Computed values

cubic Ca1 F6 Si1 (space group Fm$\bar{3}$m)
functional: DFT-LDA
volume of the conventional unit cell (Z = 4): 463.5 Å³